Computed values

At the HSE06 level, orthorhombic CsAgInF$_{6}$ (Imma) shows a sizes of the largest moments within atomic spheres (Ag) of 0.61 μB.

According to HSE06, FeGeSbO6 (P-31c) has a sizes of the largest moments within atomic spheres (Fe) of 4.15 μB.

At the HSE06 level, YAg2CuF8 (P-1) shows a sizes of the largest moments within atomic spheres (Cu) of 0.80 μB and a sizes of the largest moments within atomic spheres (Ag) of 0.34 μB.

According to HSE06, tetragonal Rb$_{4}$OsO$_{4}$ (I4/m) has a sizes of the largest moments within atomic spheres (Os) of 0.86 μB and a sizes of the largest moments within atomic spheres (O) of 0.14 μB.